Formula; Symmetry; Theory; Remark; Result
Al9RuMo2; P312; PET-MAD-S 1.6 (machine-learned potential); -; "volume of the conventional unit cell 178.5 Å³; number of atoms in the cell 12"
Cr3C2; Cmcm; SevenNet-0 (machine-learned potential); -; "volume of the conventional unit cell 179.7 Å³; number of formula units Z 4"
La6As3P2Te; C2/m; r2SCAN+rVV10; -; "conventional cell volume 708.0 Å³; number of formula units Z 2; volume per atom 29.50 Å³"
Cu3AsS2Se2; C2; HSE06; -; "volume of the conventional unit cell 319.7 Å³; number of formula units Z 2"
Zn2GeSiN4; Pc; PET-MAD-S 1.6 (machine-learned potential); -; "volume of the conventional unit cell 172.7 Å³; number of formula units Z 2"
In4MnBaO8; Imm2; PBE+U; -; "unit-cell volume 462.3 Å³; number of formula units Z 2; volume per atom 16.51 Å³"
In2Pd; Fm-3m; LDA; -; "unit cell volume (12 atoms) 247.5 Å³; volume per atom 20.63 Å³"
IrTiSi; Pnma; r2SCAN+SOC; -; "unit cell volume 173.3 Å³; number of atoms in the cell 12; volume per atom 14.44 Å³"
MoSiGe; P3_212; HISS; -; unit-cell volume (Z = 3) 123.9 Å³
indium; R-3m; PBEsol; -; unit cell volume (hexagonal axes, 3 atoms) 76.90 Å³
chromium diphosphide; Pnnm; r2SCAN+rVV10; -; "conventional cell volume (6 atoms) 89.82 Å³; volume per atom 14.97 Å³"
Al4NbZr; F-43m; r2SCAN+rVV10; -; "volume of the conventional unit cell (Z = 4) 397.2 Å³; volume per atom 16.55 Å³"
SnMgNd2O6; P2_1/c; HSE06; -; unit cell volume (Z = 2) 252.2 Å³
AuCaAs; P6_3/mmc; r2SCAN; -; "unit cell volume 134.2 Å³; number of atoms in the cell 6"
In8NAs4Sb3; R3m; r2SCAN; -; cell volume V (hexagonal axes, 48 atoms) 1404 Å³
PdMgF6; R-3; PBE; -; "unit-cell volume (hexagonal axes) 313.0 Å³; number of atoms in the cell 24"
Zn2Ge; Fm-3m; MS-B86bl; -; "unit cell volume (Z = 4) 214.6 Å³; volume per atom 17.88 Å³"
Ge5Si3; P-43m; r2SCAN; -; "volume of the unit cell 173.3 Å³; number of formula units Z 1; volume per atom 21.67 Å³"
rubidium tetrachloroferrate(III); Pnma; r2SCAN+U+rVV10; -; "unit cell volume (Z = 4) 713.3 Å³; volume per atom 29.72 Å³"
PdO2; P-3m1; r2SCAN; -; "cell volume V (Z = 1) 35.40 Å³; volume per atom 11.80 Å³"
WO3; P63/mcm; r2SCAN; -; unit cell volume (Z = 6) 360.7 Å³
OsKCs2O6; Cmcm; r2SCAN; -; conventional cell volume (Z = 4) 747.6 Å³
Hf3NiAu2Al2Sn; Imm2; PBEsol; -; "volume of the conventional unit cell (Z = 2) 351.9 Å³; volume per atom 19.55 Å³"
cubic perovskite neodymium cobaltate; Pm-3m; PBE; not the ground state; "conventional cell volume 54.57 Å³; number of formula units Z 1"